Formula & Symmetry & System & Method & Remark & Result \\
\hline
tetragonal CuGaSnSe$_{4}$ & I$\bar{4}$ & - & r2SCAN + spin-orbit coupling & The undoped crystal's own electrons and holes change the coefficient by 10 μV/K or more up to 10¹⁹ per cm³ at 900 K, and the second set's often at heavier doping and lower temperature too. Those values hang on the gap, and on giving electrons and holes the same relaxation time. r2SCAN usually makes a gap too narrow. HSE06 gives these bands a gap of 1.31 eV & S$_{undoped}$(600 K) with DOS scattering -585 μV/K; S$_{undoped}$(900 K) with DOS scattering -377 μV/K \\
monoclinic K$_{3}$VO$_{3}$S & P2$_{1}$/m & S-on-O antisite defect ($\mathrm{S_{O}}$), site 2e at 0.69 0.25 0.52 & r2SCAN with HSE06 band edges & further charges may be stable & number of unpaired electrons per defect of charge +2 0.00; number of unpaired electrons per defect of charge +1 1; number of unpaired electrons per defect of charge 0 0.00 \\
monoclinic SrCaCdO$_{2}$Cl$_{2}$ & Cm & - & r²SCAN & - & average volume per atom 20.8 Å³/atom \\
orthorhombic Sr(OH)$_{2}$·H$_{2}$O & Pmc2$_{1}$ & mobile electrons & r2SCAN + spin-orbit coupling & - & S (600 K, doping 1e+18 cm⁻³) -495 μV/K; S (600 K, doping 1e+19 cm⁻³) -300 μV/K; S (600 K, doping 1e+20 cm⁻³) -126 μV/K \\
monoclinic Ba$_{2}$YNpS$_{6}$ & P2$_{1}$/c & - & r2SCAN+rVV10 & - & largest sphere-integrated spin magnetic moment 2.32 Bohr magnetons \\
Sr2PtAuGa4 & Amm2 & - & r²SCAN & - & real relative permittivity (n² − k²) at 633 nm -6.0; imaginary part of the relative permittivity at 633 nm 14 \\
monoclinic Ca$_{11}$Al$_{14}$O$_{32}$ & C2 & Ca-on-Al antisite defect ($\mathrm{Ca_{Al}}$), site 4c at 0.02 0.13 0.29 & r2SCAN with HSE06 band edges & further charges may be stable & zero-phonon transition energy for electron capture by the q = 0 defect 2.75 eV; relaxation energy for electron capture in charge state 0 1.22 eV; mean energy of the phonons coupled to electron capture by a center of charge 0 63 meV; HR factor S, lower limit (e⁻ capture, charge state 0) 19.3; classical barrier for electron capture by multiphonon emission at a center of charge 0 0.48 eV; E$_{em}$ (radiative e⁻ capture, initial charge 0) 1.53 eV \\
rhombohedral AgCu$_{3}$S$_{3}$ & R$\bar{3}$ & - & r²SCAN & - & ρλ along the worst axis 26.5 ×10⁻¹⁶ Ω m² \\